Simulation summary

## cubic SrRuO3 [Pm-3m], double counting: following, kelvin: 600
PBEsol+DMFT at 600 K, paramagnetic results
DMFT gap in the paramagnetic phase: 0.0 eV
mass renormalisation factor within DMFT: 2.3
coefficient of the T-linear electronic heat capacity per formula unit in DMFT: 38.9 mJ/(mol K²)
largest persistent on-site moment along one axis in the paramagnetic DMFT solution: 1.1 μB
largest instantaneous local magnetic moment along one axis from DMFT: 1.78 μB
experiment: SrRuO3 (Pnma): band gap 0 eV (a metal, no gap), Sommerfeld coefficient 33 mJ/(mol K²)